Crystal, Space group, System, Theory, Theoretical minimum vertical band gap [eV]
ordered Cs₀.₂₅K₀.₂₅Rb₀.₅MgP, I4mm, +2% isotropic strain within the (100) plane, r2SCAN+D3(BJ)-ATM, 2.035
MgAgP, F4̄3m, "(110) face, film thickness 4.3 Å", HSE12s, 1.124